Computed values

crystal; symmetry; functional; cell volume (4 atoms) [Å³]
TiZn2Si; P4/mmm; GGA-PBEsol; 55.25